Computed values

Calculations on Hf2W7 (P-3m1) with PBEsol yield a volume of the conventional unit cell of 147.9 Å³ and a number of formula units Z of 1.